DFT results

| compound | space group | system | experiment | method | remark | result |
|---|---|---|---|---|---|---|
| Sn3SeTe2 | No. 164 | - | - | PET-OMAD-S (machine-learned potential) | - | energy of formation -0.34 eV/atom |
| RbBeGaBr4 | No. 11 | - | - | r2SCAN+rVV10 | - | field gradient Vzz (Rb) 1.68 ×10²¹ V/m²; field gradient's asymmetry (Rb) 0.55; quadrupole coupling size (Rb) 5.41 MHz; highest NQR line (Rb) 2.84 MHz; field gradient Vzz (Be) 0.072 ×10²¹ V/m²; field gradient's asymmetry (Be) 0.81 |
| CaNi3Cu2 | P6/mmm | Co substituting for Ni, 1 in 18 | - | DFT-PBEsol | - | density of states within about 0.4 eV of the Fermi level 0.960 states/eV per atom; spin polarisation near the Fermi level -12.00 %; largest spin moment on one atom 1.352 μB |
| zinc carbonate (ZnCO3) | No. 62 | - | ZnCO3 (R-3c): bulk modulus 124 GPa; ZnCO3 (smithsonite, R-3c): density 4.43 g/cm³ (X-ray density) | DFT (r2SCAN) | - | shear modulus 46.7 GPa; Young's modulus 125 GPa; Poisson ratio 0.34; density 4.32 g/cm³; hydrostatic bulk modulus 127 GPa; universal anisotropy index 0.22 |
| La2PdSn4 | Amm2 | - | - | DFT (r2SCAN) | - | reflectance (450 nm) 46 %; reflectance (550 nm) 50 %; reflectance (633 nm) 55 %; reflectance (650 nm) 55 % |
| Rh3Sn2Bi | P-62m | (10-10) surface | - | DFT (r2SCAN) | - | work function 4.20 eV |
| Y3ScO6 | No. 36 | calculated at 300 K | - | DFT (r2SCAN) | - | lattice thermal conductivity (a) 4.2 W/(m K); lattice thermal conductivity (b) 4.3 W/(m K); lattice thermal conductivity (c) 5.6 W/(m K) |
| Co3Si2 | No. 166 | - | - | DFT (r2SCAN) | doubtful: it includes the strain energy of another functional's geometry | energy of formation -0.25 eV/atom |
| Y4InAsTe2 | No. 10 | - | - | r2SCAN+rVV10 | - | states at the Fermi level per eV per atom of its element (Te 5p) 0.063 |
| LaNiCuGa2 | No. 129 | - | - | DFT (r2SCAN) | - | interband ε2 (0.5 eV) 73; interband ε2 (0.75 eV) 47; interband ε2 (1 eV) 35; interband ε2 (1.25 eV) 24; interband ε2 (1.5 eV) 20; interband ε2 (2 eV) 12 |
| Sc3Si | No. 63 | - | - | DFT (r2SCAN) | - | volume 21.9 Å³/atom |
| HgZn2SeTe2 | P3m1 | - | - | hybrid DFT (HSE06) | doubtful: it includes the strain energy of another functional's geometry | energy of formation -0.53 eV/atom |
| CdGaON | No. 29 | oxygen vacancy (V_O) | - | hybrid DFT (HSE06) | further charges may be stable | transition level above valence band (+2/0) 0.96 eV; transition level below conduction band (+2/0) 0.69 eV |
| crystalline RuTc deposited on amorphous HfSiO4 | - | - | - | r2SCAN with HSE06 band edges | a learned potential made the glass; doubtful | hole barrier 4.099 eV |
| MgAs4 | P41212 | Te on As's site, site 8b at 0.02 0.9 0.13 | - | r2SCAN with HSE06 band edges | further charges may be stable | transition level above valence band (+1/0) 1.26 eV; transition level below conduction band (+1/0) 0.21 eV |
| Ba2NdMoO6 | No. 12 | - | - | r2SCAN+U | - | bulk over shear modulus 2.99; longitudinal sound speed 5.48 km/s; transverse sound speed 2.64 km/s; mean sound speed 2.96 km/s; Debye temperature 353 K; minimum lattice thermal conductivity 0.96 W/(m K) |